Within DFT-PBEsol, orthorhombic HfO₈Ti₂V [#35] (remark: another spin order may be lower) is found to have a net magnetic moment of 1.00 μB per formula unit.

Within r2SCAN+U, monoclinic Fe₂O₄Rb [#12] is found to have a net magnetic moment of 0.00 μB per formula unit.

NaMnPO5 [P-1] was studied in mBJ, where its net magnetic moment equals 0.00 μB per formula unit.

Within DFT-r2SCAN, Cu2ZnSnS4 [I-4] is found to have a net magnetic moment of 0.00 μB per formula unit.